hexagonal Sm(0001) on trigonal TiS₂(0001); r2SCAN+rVV10; shortest nearest-neighbour distance across the interface 2.66 Å; interface dipole -2.49 eV
AgZr2F11 (Ibam); DFT-r2SCAN; energy above the hull (EAH) 100 meV per atom; cohesive energy (E_coh) 4.83 eV/atom; density 3.99 g/cm3
Ba3Ir4Zn4 (I-43m); DFT-r2SCAN; ε_1 at 633 nm -7.9; absorptive part ε_2 of the complex permittivity for 633 nm light 19
NaSrI₂Br (P2₁/m, monoclinic); r2SCAN+SOC; spin-orbit-induced spin splitting in the valence band 0.00 meV; valence-band spin-splitting constant 0.00 eV Å; spin splitting of the conduction band 0.00 meV; conduction-band spin-splitting coefficient α 0.00 eV Å
SbCl₂F₅ (P-1, triclinic); r2SCAN+rVV10; average volume per atom 19 Å³ per atom
ZrCoGe (Pnma), +2% uniaxial strain along [010]; DFT-HSE06; theoretical bandgap energy 0.0 eV
BiSnCl5 (Cc); r2SCAN+rVV10; theoretical bandgap energy 2.4 eV
ThCr2Si2-type LaCo₂P₂; DFT-r2SCAN; single-crystal elastic constant C11 247 GPa; single-crystal elastic constant C12 44.5 GPa; single-crystal elastic constant C13 101 GPa; single-crystal elastic constant C33 136 GPa; single-crystal elastic constant C44 74.9 GPa; single-crystal elastic constant C66 75.8 GPa
Cu₃POSe₃ (Cm, monoclinic), O self-interstitial, in the growth regime where the defect forms most readily; r2SCAN with HSE06 band edges (remark: further charges may be stable); defect formation energy with E_F halfway between the VBM and CBM 1.60 eV
Ti₃Ni₄P₄ (titanium nickel phosphide) (Immm, orthorhombic); DFT-r2SCAN; avg. Im ε_inter for λ from 800 to 2500 nm 32
hexagonal Rb₃Sb, hole transport; r2SCAN+SOC (remark: The undoped crystal's own electrons and holes change the coefficient by 10 μV/K or more up to 10¹⁹ per cm³ at 600 K and up to 10²⁰ at 900 K, and the second set's often at heavier doping and lower temperature too. Those values, of which some even have their sign reversed, hang on the gap, and on giving electrons and holes the same relaxation time. r2SCAN usually makes a gap too narrow. HSE06 gives these bands a gap of 0.59 eV); thermoelectric power at 600 K and a carrier density of 1e+18 cm⁻³ -296 μV K⁻¹; thermoelectric power at 600 K and a carrier density of 1e+19 cm⁻³ 195 μV K⁻¹; thermoelectric power at 600 K and a carrier density of 1e+20 cm⁻³ 391 μV K⁻¹; thermoelectric power at 600 K and a carrier density of 1e+21 cm⁻³ 196 μV K⁻¹
Nb6O (C2/m); DFT-r2SCAN; occupation n_4d per Nb atom 4.1; barycentre of the filled part of the Nb 4d band referenced to the Fermi energy -1.88 eV; occupation n_2p per O atom 4.8; barycentre of the filled part of the O 2p band referenced to the Fermi energy -7.84 eV